Calculated properties

Within r2SCAN+U, the (100) surface of LuV2O6 (space group P-1) (ending in O over O and V) is found to have an average surface stress (fxx + fyy)/2 (positive in tension) of -0.1 N/m. Within r2SCAN+rVV10, the (101) surface plane of AgCuIn2Se4 (space group I-42m, no. 121) (top layer a half layer of Ag, then Se) is found to have an average surface stress (fxx + fyy)/2 (positive in tension) of 0.3 N/m. Within r2SCAN+rVV10, the (101) surface plane of BaInP (space group Pnma, no. 62) (top layer BaP, then Ba) is found to have an average surface stress (fxx + fyy)/2 (positive in tension) of 0.9 N/m. The (11-20) surface plane of Gd6MoO12 (space group R-3, no. 148) (top layer Gd, then O) was studied in r²SCAN, where its average surface stress (fxx + fyy)/2 (positive in tension) equals 0.8 N/m. Within r²SCAN, the (100) surface plane of La2Co2Ga2C (space group C2/m, no. 12) (top layer a half layer of C, then La) is found to have an average surface stress (fxx + fyy)/2 (positive in tension) of 0.3 N/m. Within r²SCAN, the (11-20) surface of Fe2Ga3 (space group P-3m1) (ending in Fe2Ga3 over Fe2Ga3) is found to have an average surface stress (fxx + fyy)/2 (positive in tension) of 1.0 N/m. The (100) surface of MgPtSi (space group Pnma) (ending in half a plane of Mg over half a plane of Mg and Pt) was studied in r²SCAN, where its average surface stress (fxx + fyy)/2 (positive in tension) equals 1.6 N/m. Within r²SCAN, the (110) surface plane of MoPt2 (space group Immm, no. 71) (top layer MoPt2, then MoPt2) is found to have an average surface stress (fxx + fyy)/2 (positive in tension) of 3.6 N/m.